First-principles data

compound & space group & system & method & remark & result \\
\hline
Mn$_3$Zn$_2$ & #139 & double counting: fixed, kelvin: 600 & PBEsol+DMFT at 600 K with a fixed double counting & - & magnetic ions' share of the states at the poorer edge of the gap by DMFT, taken as 0 if there is no gap or a wide band sets it 0.0 % \\
Sr$_3$NiH$_2$O$_3$ & #123 & u: 12.0, double counting: following, kelvin: 600 & PBEsol+DMFT at 600 K with U = 12 eV & - & magnetic ions' share of the states at the poorer edge of the gap by DMFT, taken as 0 if there is no gap or a wide band sets it 0.0 % \\
ScCrF$_5$ & #15 & double counting: following, kelvin: 600 & PBEsol+DMFT at 600 K & - & magnetic ions' share of the states at the poorer edge of the gap by DMFT, taken as 0 if there is no gap or a wide band sets it 2 % \\
TiSBr & #59 & - & PBEsol+DMFT at 600 K & - & magnetic ions' share of the states at the poorer edge of the gap by DMFT, taken as 0 if there is no gap or a wide band sets it 0.0 % \\
CoNiGe & #194 & double counting: fixed, kelvin: 600 & PBEsol+DMFT at 600 K with a fixed double counting & - & magnetic ions' share of the states at the poorer edge of the gap by DMFT, taken as 0 if there is no gap or a wide band sets it 0.0 % \\
Mn$_2$MoAl & #225 & double counting: fixed, kelvin: 600 & PBEsol+DMFT at 600 K with a fixed double counting & - & magnetic ions' share of the states at the poorer edge of the gap by DMFT, taken as 0 if there is no gap or a wide band sets it 0.0 % \\
VReMn & #107 & double counting: fixed, kelvin: 600 & PBEsol+DMFT at 600 K with a fixed double counting & - & magnetic ions' share of the states at the poorer edge of the gap by DMFT, taken as 0 if there is no gap or a wide band sets it 0.0 % \\
FeF$_4$ & #136 & double counting: following, kelvin: 600 & PBEsol+DMFT at 600 K & - & magnetic ions' share of the states at the poorer edge of the gap by DMFT, taken as 0 if there is no gap or a wide band sets it 54 % \\
MgFe$_2$O$_4$ & #160 & double counting: following, kelvin: 600 & PBEsol+DMFT at 600 K & - & magnetic ions' share of the states at the poorer edge of the gap by DMFT, taken as 0 if there is no gap or a wide band sets it 40 % \\
CaCr2O4 & Fd-3m & u: 5.6, double counting: following, kelvin: 600 & PBEsol+DMFT at 600 K with U = 5.6 eV & - & magnetic ions' share of the states at the poorer edge of the gap by DMFT, taken as 0 if there is no gap or a wide band sets it 82 % \\
CaCu5-type LaNi$_5$ & #191 & u: 8.5, double counting: fixed, kelvin: 600 & PBEsol+DMFT at 600 K with U = 8.5 eV and a fixed double counting & - & magnetic ions' share of the states at the poorer edge of the gap by DMFT, taken as 0 if there is no gap or a wide band sets it 0.0 % \\
Ti$_5$O$_8$ & #216 & double counting: fixed, kelvin: 600 & PBEsol+DMFT at 600 K with a fixed double counting & - & magnetic ions' share of the states at the poorer edge of the gap by DMFT, taken as 0 if there is no gap or a wide band sets it 0.0 % \\
scacchite (MnCl2) & R-3m & double counting: following, kelvin: 600 & PBEsol+DMFT at 600 K & - & magnetic ions' share of the states at the poorer edge of the gap by DMFT, taken as 0 if there is no gap or a wide band sets it 51 %; mean lasting moment of the Mn atoms by DMFT 4.9 μB \\
MnTi$_2$O$_4$ & #88 & u: 6.3, double counting: following, kelvin: 600 & PBEsol+DMFT at 600 K with U = 6.3 eV & - & magnetic ions' share of the states at the poorer edge of the gap by DMFT, taken as 0 if there is no gap or a wide band sets it 88 % \\
Co3Ni2Zn & C2/m & double counting: fixed, kelvin: 600 & PBEsol+DMFT at 600 K with a fixed double counting & - & magnetic ions' share of the states at the poorer edge of the gap by DMFT, taken as 0 if there is no gap or a wide band sets it 0.0 % \\
Mn$_3$Pd$_2$F$_{10}$ & #136 & double counting: following, kelvin: 600 & PBEsol+DMFT at 600 K & - & magnetic ions' share of the states at the poorer edge of the gap by DMFT, taken as 0 if there is no gap or a wide band sets it 86 % \\
Zn$_7$Mn$_2$O$_9$ & #157 & double counting: following, kelvin: 600 & PBEsol+DMFT at 600 K & - & magnetic ions' share of the states at the poorer edge of the gap by DMFT, taken as 0 if there is no gap or a wide band sets it 0.0 % \\
La$_2$Co$_2$Cl & #187 & - & PBEsol+DMFT at 600 K with a fixed double counting & - & magnetic ions' share of the states at the poorer edge of the gap by DMFT, taken as 0 if there is no gap or a wide band sets it 0.0 % \\
FeCo2Ir2 & P63/mmc & double counting: fixed, kelvin: 600 & PBEsol+DMFT at 600 K with a fixed double counting & - & magnetic ions' share of the states at the poorer edge of the gap by DMFT, taken as 0 if there is no gap or a wide band sets it 0.0 % \\
Ti$_6$Mn$_7$H$_3$ & #155 & u: 5.6, double counting: fixed, kelvin: 600 & PBEsol+DMFT at 600 K with U = 5.6 eV and a fixed double counting & - & magnetic ions' share of the states at the poorer edge of the gap by DMFT, taken as 0 if there is no gap or a wide band sets it 0.0 % \\
NiPdH & #123 & double counting: fixed, kelvin: 600 & PBEsol+DMFT at 600 K with a fixed double counting & - & magnetic ions' share of the states at the poorer edge of the gap by DMFT, taken as 0 if there is no gap or a wide band sets it 0.0 % \\
KV$_4$O$_8$ & #87 & double counting: following, kelvin: 600 & PBEsol+DMFT at 600 K & - & magnetic ions' share of the states at the poorer edge of the gap by DMFT, taken as 0 if there is no gap or a wide band sets it 0.0 % \\
CuMnCl4 & P21/c & double counting: fixed, kelvin: 600 & PBEsol+DMFT at 600 K with a fixed double counting & - & magnetic ions' share of the states at the poorer edge of the gap by DMFT, taken as 0 if there is no gap or a wide band sets it 17 % \\
Fe$_2$Be & #140 & double counting: fixed, kelvin: 600 & PBEsol+DMFT at 600 K with a fixed double counting & - & magnetic ions' share of the states at the poorer edge of the gap by DMFT, taken as 0 if there is no gap or a wide band sets it 0.0 % \\
Mn$_3$Rh$_4$As & #229 & double counting: fixed, kelvin: 600 & PBEsol+DMFT at 600 K with a fixed double counting & - & magnetic ions' share of the states at the poorer edge of the gap by DMFT, taken as 0 if there is no gap or a wide band sets it 0.0 %; mean lasting moment of the Mn atoms by DMFT 3.9 μB \\
V$_3$O$_5$(OH) & #8 & double counting: fixed, kelvin: 600 & PBEsol+DMFT at 600 K with a fixed double counting & - & magnetic ions' share of the states at the poorer edge of the gap by DMFT, taken as 0 if there is no gap or a wide band sets it 0.0 % \\
CaLaNi$_{10}$ & #191 & u: 7.8, double counting: fixed, kelvin: 600 & PBEsol+DMFT at 600 K with U = 7.8 eV and a fixed double counting & - & magnetic ions' share of the states at the poorer edge of the gap by DMFT, taken as 0 if there is no gap or a wide band sets it 0.0 % \\
MnVO$_3$-II & - & double counting: following, kelvin: 600 & PBEsol+DMFT at 600 K & - & magnetic ions' share of the states at the poorer edge of the gap by DMFT, taken as 0 if there is no gap or a wide band sets it 0.0 %; mean lasting moment of the Mn atoms by DMFT 4.8 μB \\
LuNi$_4$As$_2$ & #136 & - & PBEsol+DMFT at 600 K with a fixed double counting & - & magnetic ions' share of the states at the poorer edge of the gap by DMFT, taken as 0 if there is no gap or a wide band sets it 0.0 % \\
CrFeNi$_2$ & #123 & j: 0.65, double counting: fixed, kelvin: 600 & PBEsol+DMFT at 600 K with J = 0.65 eV and a fixed double counting & - & magnetic ions' share of the states at the poorer edge of the gap by DMFT, taken as 0 if there is no gap or a wide band sets it 0.0 % \\
NdMnO3 & Pnma & double counting: following, kelvin: 600 & PBEsol+DMFT at 600 K & 4f levels left out & magnetic ions' share of the states at the poorer edge of the gap by DMFT, taken as 0 if there is no gap or a wide band sets it 0.0 % \\
CaMnInO$_4$ & #5 & double counting: following, kelvin: 600 & PBEsol+DMFT at 600 K & - & magnetic ions' share of the states at the poorer edge of the gap by DMFT, taken as 0 if there is no gap or a wide band sets it 59 % \\